RbNaCdS₂ (I-4m2) by SevenNet-0+D3(BJ) (machine-learned potential) => volume of the unit cell (10 atoms) 257.7 Å³
SrZnNF (P4/nmm) by PBE+D4 => conventional cell volume (Z = 2) 115.5 Å³, volume per atom 14.43 Å³